Calculated properties

formula & space group & functional & result \\
\hline
CaAu11Ge & C2/m & r2SCAN meta-GGA & Fermi-level density of states g(E$_{F}$) in the presence of SOC 0.30 per eV per atom \\
RaPtH3 & C2/c & r2SCAN meta-GGA & Fermi-level density of states g(E$_{F}$) in the presence of SOC 0.14 per eV per atom \\
Ge$_{4}$Pt$_{3}$RhY$_{2}$ & P$\bar{4}$m2, No. 115 & r2SCAN meta-GGA & Fermi-level density of states g(E$_{F}$) in the presence of SOC 0.46 per eV per atom \\
Ca3Au2In & P4/mmm & r2SCAN meta-GGA & Fermi-level density of states g(E$_{F}$) in the presence of SOC 0.56 per eV per atom \\
anti-ThCr2Si2-type Ce$_2$BiO$_2$ & - & r2SCAN meta-GGA & Fermi-level density of states g(E$_{F}$) in the presence of SOC 0.89 per eV per atom \\
La$_{5}$Se$_{4}$Sn & I4/m, No. 87 & r2SCAN+rVV10 & Fermi-level density of states g(E$_{F}$) in the presence of SOC 0.47 per eV per atom \\
YbCmSe$_{3}$ & Cmcm, No. 63 & r2SCAN+rVV10 & Fermi-level density of states g(E$_{F}$) in the presence of SOC 0.73 per eV per atom \\
BaSnZn & P4/nmm, No. 129 & r2SCAN meta-GGA & Fermi-level density of states g(E$_{F}$) in the presence of SOC 0.15 per eV per atom \\
GaInSnZn & F$\bar{4}$3m, No. 216 & r2SCAN meta-GGA & Fermi-level density of states g(E$_{F}$) in the presence of SOC 0.42 per eV per atom \\
CRu$_{3}$Th & Pm$\bar{3}$m, No. 221 & r2SCAN meta-GGA & Fermi-level density of states g(E$_{F}$) in the presence of SOC 0.38 per eV per atom \\
Sc2Pd9Au & P4/mmm & r2SCAN meta-GGA & Fermi-level density of states g(E$_{F}$) in the presence of SOC 0.86 per eV per atom \\
Al$_{3}$CrPt$_{12}$ & P4/mmm, No. 123 & r2SCAN meta-GGA & Fermi-level density of states g(E$_{F}$) in the presence of SOC 0.82 per eV per atom; spin-orbit-corrected cohesive energy E$_{coh}$ 5.35 eV per atom \\
RhSnY & P$\bar{6}$2m, No. 189 & r2SCAN meta-GGA & Fermi-level density of states g(E$_{F}$) in the presence of SOC 0.58 per eV per atom \\
IrSrZn & Imma, No. 74 & r2SCAN meta-GGA & Fermi-level density of states g(E$_{F}$) in the presence of SOC 0.67 per eV per atom \\
CaIr$_{4}$Sr & F$\bar{4}$3m, No. 216 & r2SCAN meta-GGA & Fermi-level density of states g(E$_{F}$) in the presence of SOC 0.91 per eV per atom \\
Al$_{7}$Au$_{2}$Mg$_{3}$ & R$\bar{3}$m, No. 166 & r2SCAN meta-GGA & Fermi-level density of states g(E$_{F}$) in the presence of SOC 0.30 per eV per atom \\
Bi$_{4}$SbY$_{5}$ & Immm, No. 71 & r2SCAN+rVV10 & Fermi-level density of states g(E$_{F}$) in the presence of SOC 0.15 per eV per atom \\
Ba$_{2}$CuPd$_{4}$Sb$_{3}$ & P$\bar{4}$m2, No. 115 & r2SCAN meta-GGA & Fermi-level density of states g(E$_{F}$) in the presence of SOC 0.49 per eV per atom \\
Ir$_{5}$Sc$_{4}$Ta & P4/mmm, No. 123 & r2SCAN meta-GGA & Fermi-level density of states g(E$_{F}$) in the presence of SOC 0.51 per eV per atom; spin-orbit-corrected cohesive energy E$_{coh}$ 6.50 eV per atom \\
HfSc$_{14}$Ti & Amm2, No. 38 & r2SCAN meta-GGA & Fermi-level density of states g(E$_{F}$) in the presence of SOC 0.90 per eV per atom; spin-orbit-corrected cohesive energy E$_{coh}$ 4.15 eV per atom \\
Ba$_{2}$Pt$_{4}$Sn$_{3}$Zn & P$\bar{4}$m2, No. 115 & r2SCAN meta-GGA & Fermi-level density of states g(E$_{F}$) in the presence of SOC 0.51 per eV per atom \\
La4RuSn & C2/c & r2SCAN meta-GGA & Fermi-level density of states g(E$_{F}$) in the presence of SOC 0.77 per eV per atom \\
Cu2Sb-type Mn$_{2}$Sb & - & r2SCAN meta-GGA & Fermi-level density of states g(E$_{F}$) in the presence of SOC 0.54 per eV per atom \\
SbSn$_{2}$Ti$_{8}$ & C2/m, No. 12 & r2SCAN meta-GGA & Fermi-level density of states g(E$_{F}$) in the presence of SOC 0.56 per eV per atom \\
Ta$_{4}$V$_{9}$ & R$\bar{3}$m, No. 166 & r2SCAN meta-GGA & Fermi-level density of states g(E$_{F}$) in the presence of SOC 0.99 per eV per atom; spin-orbit-corrected cohesive energy E$_{coh}$ 5.58 eV per atom \\
CeP$_{2}$Pt$_{4}$ & Pnma, No. 62 & r2SCAN meta-GGA & Fermi-level density of states g(E$_{F}$) in the presence of SOC 0.54 per eV per atom \\
Ge$_{3}$La$_{2}$Pt$_{4}$Sn & P$\bar{4}$m2, No. 115 & r2SCAN meta-GGA & Fermi-level density of states g(E$_{F}$) in the presence of SOC 0.58 per eV per atom \\
AuPd$_{5}$Sn$_{4}$ & Immm, No. 71 & r2SCAN meta-GGA & Fermi-level density of states g(E$_{F}$) in the presence of SOC 0.37 per eV per atom \\
SbZnZr$_{2}$ & P2$_{1}$/m, No. 11 & r2SCAN meta-GGA & Fermi-level density of states g(E$_{F}$) in the presence of SOC 0.49 per eV per atom \\
Ga$_{3}$Pt$_{2}$SnSr$_{2}$ & Cm, No. 8 & r2SCAN meta-GGA & Fermi-level density of states g(E$_{F}$) in the presence of SOC 0.41 per eV per atom \\
Hf$_{6}$MnZn$_{5}$ & Immm, No. 71 & r2SCAN meta-GGA & Fermi-level density of states g(E$_{F}$) in the presence of SOC 0.40 per eV per atom; spin-orbit-corrected cohesive energy E$_{coh}$ 4.11 eV per atom \\
AuCu$_{2}$Sc$_{3}$ & P$\bar{3}$m1, No. 164 & r2SCAN meta-GGA & Fermi-level density of states g(E$_{F}$) in the presence of SOC 0.61 per eV per atom \\